compound, space group, theory, result
hexagonal MgRhB, P6222, DFT (r2SCAN), Drude plasma energy 2.1 eV; root-mean-square Fermi velocity 0.30 ×10⁶ m/s; spin-summed density of states at the Fermi energy 0.23 per eV per atom; electron–phonon coupling constant λ 0.58; electron–phonon transport coupling constant λtr 0.54; phonon energy at which the cumulative transport electron-phonon coupling reaches half its total 17 meV
tetragonal BaMg4In8, I4/mmm, DFT (r2SCAN), plasma frequency along the a axis 5.8 eV; c-axis plasma frequency 6.0 eV
cubic La5Ru3Al2, I213, DFT (r2SCAN), Drude plasma energy 2.1 eV; root-mean-square Fermi velocity 0.26 ×10⁶ m/s; spin-summed density of states at the Fermi energy 0.61 per eV per atom; electron–phonon coupling constant λ 0.66; electron–phonon transport coupling constant λtr 0.67; phonon energy at which the cumulative transport electron-phonon coupling reaches half its total 8.8 meV
hexagonal Hf4Al3, P6/mmm, DFT (r2SCAN), Drude plasma energy 3.5 eV; root-mean-square Fermi velocity 0.52 ×10⁶ m/s; logarithmic average phonon frequency ω_log 16 meV; Allen–Dynes root-mean-square phonon frequency ω2 19 meV; λ⟨(ħω)²⟩ 73 meV²; λ-weighted median phonon energy 14 meV
ScAu4, I4/m, PBEsol + spin-orbit coupling, Drude plasma energy 4.4 eV; root-mean-square Fermi velocity 0.67 ×10⁶ m/s; spin-summed density of states at the Fermi energy 0.28 per eV per atom; electron–phonon coupling constant λ 0.18; electron–phonon transport coupling constant λtr 0.18; phonon energy at which the cumulative transport electron-phonon coupling reaches half its total 9.9 meV
La5PtSe4, I4/mmm, PBEsol + spin-orbit coupling, Drude plasma energy 3.0 eV; root-mean-square Fermi velocity 0.43 ×10⁶ m/s; spin-summed density of states at the Fermi energy 0.53 per eV per atom; electron–phonon coupling constant λ 0.32; electron–phonon transport coupling constant λtr 0.35; phonon energy at which the cumulative transport electron-phonon coupling reaches half its total 11 meV
tetragonal NbPd8, I4/mmm, DFT (r2SCAN), Drude plasma energy 4.8 eV; root-mean-square Fermi velocity 0.46 ×10⁶ m/s; logarithmic average phonon frequency ω_log 14 meV; Allen–Dynes root-mean-square phonon frequency ω2 16 meV; λ⟨(ħω)²⟩ 45 meV²; λ-weighted median phonon energy 15 meV
Pt2Sn3, P63/mmc, DFT (r2SCAN), plasma frequency along the a axis 6.3 eV; c-axis plasma frequency 4.1 eV
tetragonal V2H, I41/amd, DFT (r2SCAN), plasma frequency along the a axis 5.5 eV; c-axis plasma frequency 4.5 eV
hexagonal LaMgPd, P-62m, DFT (r2SCAN), plasma frequency along the a axis 2.8 eV; c-axis plasma frequency 3.6 eV
Sc3Ge7, Cmmm, DFT (r2SCAN), Drude plasma energy 4.7 eV; root-mean-square Fermi velocity 0.70 ×10⁶ m/s; spin-summed density of states at the Fermi energy 0.31 per eV per atom; electron–phonon coupling constant λ 0.52; electron–phonon transport coupling constant λtr 0.54; phonon energy at which the cumulative transport electron-phonon coupling reaches half its total 16 meV
tetragonal PdGa5, I4/mcm, DFT (r2SCAN), plasma frequency along the a axis 3.8 eV; c-axis plasma frequency 7.0 eV
Al5Si, Cmmm, DFT (r2SCAN), Drude plasma energy 11.1 eV; root-mean-square Fermi velocity 1.39 ×10⁶ m/s; spin-summed density of states at the Fermi energy 0.38 per eV per atom; electron–phonon coupling constant λ 0.63; electron–phonon transport coupling constant λtr 0.55; phonon energy at which the cumulative transport electron-phonon coupling reaches half its total 22 meV
orthorhombic Ca3Mg4In4, Immm, DFT (r2SCAN), plasma frequency along the a axis 4.5 eV; b-axis plasma energy 3.4 eV; c-axis plasma frequency 3.3 eV
Pd7Se4, P21212, DFT (r2SCAN), plasma frequency along the a axis 2.0 eV; b-axis plasma energy 2.2 eV; c-axis plasma frequency 2.7 eV
tetragonal ThRuSi3, I4mm, PBEsol + spin-orbit coupling, plasma frequency along the a axis 3.4 eV; c-axis plasma frequency 3.8 eV
tetragonal NdMg12, I4/mmm, DFT (r2SCAN), plasma frequency along the a axis 3.6 eV; c-axis plasma frequency 5.5 eV
orthorhombic Y2NiCu, Amm2, DFT (r2SCAN), Drude plasma energy 4.0 eV; root-mean-square Fermi velocity 0.46 ×10⁶ m/s; logarithmic average phonon frequency ω_log 13 meV; Allen–Dynes root-mean-square phonon frequency ω2 15 meV; λ⟨(ħω)²⟩ 70 meV²; λ-weighted median phonon energy 14 meV
trigonal YHf2N3, P-3m1, DFT (r2SCAN), plasma frequency along the a axis 6.8 eV; c-axis plasma frequency 6.8 eV
tetragonal Pd5Cu4, I4/mmm, DFT (r2SCAN), Drude plasma energy 5.7 eV; root-mean-square Fermi velocity 0.52 ×10⁶ m/s; spin-summed density of states at the Fermi energy 0.62 per eV per atom; electron–phonon coupling constant λ 0.14; electron–phonon transport coupling constant λtr 0.16; phonon energy at which the cumulative transport electron-phonon coupling reaches half its total 15 meV
L1₁-ordered PtCu, -, PBEsol + spin-orbit coupling, plasma frequency along the a axis 7.2 eV; c-axis plasma frequency 4.3 eV
rhombohedral Sc2AsTe, R-3m, PBEsol + spin-orbit coupling, plasma frequency along the a axis 4.3 eV; c-axis plasma frequency 2.7 eV
trigonal BaLa2Te3, P-3m1, DFT (r2SCAN), Drude plasma energy 2.7 eV; root-mean-square Fermi velocity 0.45 ×10⁶ m/s; logarithmic average phonon frequency ω_log 9.5 meV; Allen–Dynes root-mean-square phonon frequency ω2 11 meV; λ⟨(ħω)²⟩ 36 meV²; λ-weighted median phonon energy 9.4 meV
tetragonal TaNb2Sn, P42/mmc, PBEsol + spin-orbit coupling, Drude plasma energy 3.2 eV; root-mean-square Fermi velocity 0.24 ×10⁶ m/s; spin-summed density of states at the Fermi energy 1.24 per eV per atom; electron–phonon coupling constant λ 1.36; electron–phonon transport coupling constant λtr 1.39; phonon energy at which the cumulative transport electron-phonon coupling reaches half its total 13 meV
tetragonal Ti2Si, I4/mcm, DFT (r2SCAN), Drude plasma energy 3.1 eV; root-mean-square Fermi velocity 0.37 ×10⁶ m/s; logarithmic average phonon frequency ω_log 26 meV; Allen–Dynes root-mean-square phonon frequency ω2 28 meV; λ⟨(ħω)²⟩ 190 meV²; λ-weighted median phonon energy 25 meV
hexagonal LuAgSi, P-62m, DFT (r2SCAN), plasma frequency along the a axis 1.2 eV; c-axis plasma frequency 2.0 eV
hexagonal IrAl3, P63/mmc, DFT (r2SCAN), plasma frequency along the a axis 3.3 eV; c-axis plasma frequency 3.6 eV
Sc3NiZn2, P4/mmm, DFT (r2SCAN), Drude plasma energy 4.8 eV; root-mean-square Fermi velocity 0.48 ×10⁶ m/s; spin-summed density of states at the Fermi energy 0.68 per eV per atom; electron–phonon coupling constant λ 0.47; electron–phonon transport coupling constant λtr 0.54; phonon energy at which the cumulative transport electron-phonon coupling reaches half its total 10 meV
cubic La4Rh7Bi6, Im-3m, DFT (r2SCAN), Drude plasma energy 2.5 eV; root-mean-square Fermi velocity 0.31 ×10⁶ m/s; spin-summed density of states at the Fermi energy 0.57 per eV per atom; electron–phonon coupling constant λ 0.53; electron–phonon transport coupling constant λtr 0.54; phonon energy at which the cumulative transport electron-phonon coupling reaches half its total 8.4 meV
hexagonal TbPtIn, P-62m, DFT (r2SCAN), plasma frequency along the a axis 3.1 eV; c-axis plasma frequency 5.0 eV
tetragonal TiPt5Ga, P4/mmm, DFT (r2SCAN), Drude plasma energy 4.1 eV; root-mean-square Fermi velocity 0.53 ×10⁶ m/s; spin-summed density of states at the Fermi energy 0.36 per eV per atom; electron–phonon coupling constant λ 0.20; electron–phonon transport coupling constant λtr 0.20; phonon energy at which the cumulative transport electron-phonon coupling reaches half its total 12 meV
Ti4GeSi7, I212121, DFT (r2SCAN), plasma frequency along the a axis 5.0 eV; b-axis plasma energy 4.6 eV; c-axis plasma frequency 4.9 eV